TlCrSnBr6 (P312) / r²SCAN+U+rVV10 / modulus of the Cr atomic spin moment with SO coupling 2.91 μB